First-principles data

crystal & space group & system & theory & remark & result \\
\hline
ScPt2Zn intermetallic & I4/mmm & - & LDA & - & lowest zone-center optical phonon frequency (negative if imaginary) 108.1 cm-1 \\
In2Li2TeSe3 & C2 & - & PBEsol & - & lowest zone-center optical phonon frequency (negative if imaginary) 51.66 cm-1 \\
CuCd2GaSe4 & I-4 & -3.6% biaxial strain in the (110) plane, other dimensions held & SevenNet-l3i5 (machine-learned potential) & - & lowest zone-center optical phonon frequency (negative if imaginary) 37.02 cm-1 \\
vanadium digermanide & I4/mmm & [001]–[110] shear strain: +5.4% & r²SCAN & - & lowest zone-center optical phonon frequency (negative if imaginary) 165.2 cm-1 \\
Ta2NbWRu2 & Cmmm & at 10 GPa & HSE06 & - & lowest zone-center optical phonon frequency (negative if imaginary) 108.4 cm-1 \\
Hf2Au3Ag intermetallic & P4mm & - & PET-OMat-S (machine-learned potential) & - & lowest zone-center optical phonon frequency (negative if imaginary) 60.89 cm-1 \\
LaPdSi (lanthanum palladium silicide) & P-6m2 & - & HISS+SOC & - & lowest zone-center optical phonon frequency (negative if imaginary) 105.3 cm-1 \\
Ag2InAlSe4 & I-4 & - & HSE06 & - & lowest zone-center optical phonon frequency (negative if imaginary) 31.16 cm-1 \\
AgBa2ReO6 (silver barium rhenium oxide) & Fm-3m & - & vdW-DF3-opt2 & - & lowest zone-center optical phonon frequency (negative if imaginary) -143.3 cm-1 \\
LiGeP & R3m & - & PBEsol & - & lowest zone-center optical phonon frequency (negative if imaginary) -120.0 cm-1 \\
MgCd2S2Se & I-4m2 & - & r²SCAN & - & lowest zone-center optical phonon frequency (negative if imaginary) 45.55 cm-1; Tr(κ_L)/3 at room temperature 7.118 W/m·K; lattice thermal conductivity κ_⊥ (normal to c) at room temperature 7.988 W/m·K; average lattice thermal conductivity of the isotopically pure crystal at room temperature 7.299 W/m·K \\
BaMgZnGa2 intermetallic & I-4m2 & uniaxial [110] strain of +2%, laterally clamped & r²SCAN & - & lowest zone-center optical phonon frequency (negative if imaginary) 83.33 cm-1 \\
4H-germanium & - & +3.6% equibiaxial strain in (11-20), other strain components zero & r²SCAN & - & lowest zone-center optical phonon frequency (negative if imaginary) 52.39 cm-1 \\
FrNiH (francium nickel hydride) & Cmcm & - & PBEsol & - & lowest zone-center optical phonon frequency (negative if imaginary) 41.89 cm-1 \\
Rh3Hg2Sb & P-3m1 & - & PBEsol & - & lowest zone-center optical phonon frequency (negative if imaginary) 59.92 cm-1 \\
Nb2PtNi intermetallic & I4/mmm & - & PBEsol & - & lowest zone-center optical phonon frequency (negative if imaginary) 139.3 cm-1; ρ_ph(300 K) in the ab plane 12.49 μΩ·cm; phonon contribution to the c-axis resistivity at room temperature 11.84 μΩ·cm; electron-phonon coupling constant λ 0.410; electron MFP at room temperature 6.782 nm \\
sulfur & Cmcm & - & rev-vdW-DF2 & - & lowest zone-center optical phonon frequency (negative if imaginary) 63.32 cm-1 \\
MgCdZnO3 (magnesium cadmium zinc oxide) & P-3m1 & - & PBEsol & - & lowest zone-center optical phonon frequency (negative if imaginary) 57.42 cm-1 \\
Sc3LiAl2 & P4/mmm & - & HISS & - & lowest zone-center optical phonon frequency (negative if imaginary) 120.3 cm-1 \\
CdHg2MnS4 (cadmium mercury manganese sulfide) & Cm & - & MACE-MPA-0 (machine-learned potential) & not the ground state & lowest zone-center optical phonon frequency (negative if imaginary) 27.07 cm-1 \\
Hf2Ge (hafnium germanide) & I4/mcm & - & PET-MAD-S 1.6 (machine-learned potential) & - & lowest zone-center optical phonon frequency (negative if imaginary) 82.27 cm-1 \\
Al8N5P3 & P3m1 & - & PET-OMat-S (machine-learned potential) & - & lowest zone-center optical phonon frequency (negative if imaginary) 41.74 cm-1 \\
Ti2TaSiC4 & P3m1 & - & MACE-MPA-0 (machine-learned potential) & - & lowest zone-center optical phonon frequency (negative if imaginary) 74.43 cm-1 \\
Mn3CP & Cmcm & - & SevenNet-l3i5 (machine-learned potential) & doubtful: it relaxed to a cell whose proportions differ from the given one's by over 8% & lowest zone-center optical phonon frequency (negative if imaginary) 92.50 cm-1 \\
Cd2GeSiN4 & I-4 & on the lattice of Zn2GeSiN4 & GAM & - & lowest zone-center optical phonon frequency (negative if imaginary) 121.1 cm-1; one-third of the trace of the high-frequency dielectric tensor 5.364; zero-frequency electronic refractive index (directional average) 2.316; birefringence Δn (n_e − n_o) -0.031 \\
Mg2Pb2SnS5 (magnesium lead tin sulfide) & R3m & at 3 GPa & r²SCAN & - & lowest zone-center optical phonon frequency (negative if imaginary) 38.94 cm-1 \\
Hg4SSeTe2 & Amm2 & - & LDA & - & lowest zone-center optical phonon frequency (negative if imaginary) 15.95 cm-1 \\
GeO & Pmn21 & - & rev-vdW-DF2 & - & lowest zone-center optical phonon frequency (negative if imaginary) 92.66 cm-1; Tr(κ_L)/3 at room temperature 7.974 W/m·K; average lattice thermal conductivity of the isotopically pure crystal at room temperature 8.121 W/m·K \\
MgInBr2Cl & P4/mmm & - & HSE06 & - & lowest zone-center optical phonon frequency (negative if imaginary) -28.50 cm-1 \\
Au3AlGa2O6 & C2/m & - & PBEsol & - & lowest zone-center optical phonon frequency (negative if imaginary) 99.99 cm-1 \\
CrB4 & Immm & +1.6% biaxial strain in the (001) plane, other dimensions held & PBEsol & - & lowest zone-center optical phonon frequency (negative if imaginary) 363.7 cm-1 \\
CdIn2PbAs4 (cadmium indium lead arsenide) & I-42m & - & PBEsol & - & lowest zone-center optical phonon frequency (negative if imaginary) 41.26 cm-1; Tr(κ_L)/3 at room temperature 9.712 W/m·K; lattice thermal conductivity κ_⊥ (normal to c) at room temperature 9.650 W/m·K; lattice thermal conductivity κ_L along c at room temperature 9.836 W/m·K; average lattice thermal conductivity of the isotopically pure crystal at room temperature 9.780 W/m·K \\